| compound | symmetry | functional | result |
|---|---|---|---|
| FeNb3Y2Ge4 | C222 | PET-OMat-S (machine-learned potential) | unit cell volume 383.2 Å³; number of formula units Z 2 |
| TiSrCl6 | P-1 | r2SCAN+rVV10 | unit cell volume (Z = 2) 428.6 Å³; volume per atom 26.79 Å³ |
| Au2GeSe3 | Imm2 | DFT-r2SCAN | unit cell volume (Z = 2) 303.5 Å³; volume per atom 25.29 Å³ |
| CdCaSr | P4/nmm | DFT-HSE06 | unit cell volume (Z = 2) 233.2 Å³; volume per atom 38.87 Å³ |
| NiPtO4 | P2/m | BEEF-vdW | unit cell volume (6 atoms) 72.42 Å³ |
| WCa2TeO8 | I-4 | DFT-r2SCAN | unit cell volume (24 atoms) 313.4 Å³ |
| AlFe2Se4 | P-3m1 | DFT-r2SCAN | unit cell volume (Z = 1) 161.2 Å³ |
| GaPt6Cr | P4/mmm | DFT-PBEsol | unit cell volume 116.4 Å³; number of atoms in the cell 8; volume per atom 14.55 Å³ |
| ZnDySi | P-6m2 | DFT-HSE06 | unit cell volume (3 atoms) 59.25 Å³; volume per atom 19.75 Å³ |
| orthorhombic Ni2Si | - | r2SCAN0 | unit cell volume (12 atoms) 125.3 Å³ |
| YInSc2N4 | Cmmm | PET-OMAD-S+D3(BJ) (machine-learned potential) | unit cell volume 192.4 Å³; number of formula units Z 2; volume per atom 12.03 Å³ |
| SnGe3O8 | C2/m | DFT-r2SCAN | unit cell volume 240.1 Å³; number of formula units Z 2 |